DFT results

## gittinsite (CaZrSi2O7), H at an interstitial site, growth conditions giving the lowest defect formation energy
r2SCAN with HSE06 band edges results
remark: further charges may be stable
defect formation energy of the +1 charge state for EF at the valence band edge: -2.32 eV
defect formation energy of the -1 charge state for EF at the valence band edge: 6.79 eV

## Ta3Cu intermetallic (space group Cmmm, No. 65)
r²SCAN results
remark: without LO-TO splitting
maximum zone-center phonon frequency (no LO-TO splitting): 207 cm^-1

## Li4Ta3NbO12 (lithium tantalum niobium oxide) (space group R3, No. 146), Ta 4f, reference: tantalum, in space group 229
r²SCAN results
electron binding energy with the valence band edge Ev taken as zero: 23.18 eV
core-level shift (CLS): 1.58 eV
initial-state contribution to the core-level shift: -0.30 eV
final-state contribution to the core-level shift: 1.87 eV

## AgSn2As3 (space group Cc), 119Sn Mössbauer spectrum
r2SCAN+rVV10 results
average isomer shift relative to CaSnO3 or SnO2: 1.93 mm/s

## BaAu6Ge2 (barium gold germanide) (space group P4/mmm, No. 123)
r²SCAN results
interband ε2 at 3 eV: 11
interband ε2 at 5 eV: 5.1

## In2SeS (space group P3m1, No. 156)
r2SCAN+SOC results
remark: The undoped crystal's own electrons and holes change the coefficient by 10 μV/K or more up to 10¹⁸ per cm³ at 900 K, and the second set's often at heavier doping and lower temperature too. Those values hang on the gap, and on giving electrons and holes the same relaxation time. r2SCAN usually makes a gap too narrow. HSE06 gives these bands a gap of 1.04 eV
undoped electrical conductivity over relaxation time along the a axis at 600 K: 0.0020 ×10¹⁸ per Ω m s
undoped electrical conductivity over relaxation time along the a axis at 900 K: 0.049 ×10¹⁸ per Ω m s
c-axis electrical conductivity per relaxation time σ/τ of the undoped material at 600 K: 0.0018 ×10¹⁸ per Ω m s
c-axis electrical conductivity per relaxation time σ/τ of the undoped material at 900 K: 0.041 ×10¹⁸ per Ω m s

## La3YO6 (lanthanum yttrium oxide) (space group R-3, No. 148)
r²SCAN results
compressive thermal stress along a per unit temperature rise in a fixed cell at 300 K: 2.8 MPa/K
b-axis thermal pressure coefficient at 300 K: 2.8 MPa/K
temperature derivative of thermal pressure in the c direction at 300 K: 2.5 MPa/K

## Nb2RhAl3 intermetallic (space group P6_3/mmc, No. 194), (10-10)-oriented surface, 9.0 Å thick
r2SCAN+SOC results
surface formation energy: 1.99 J/m^2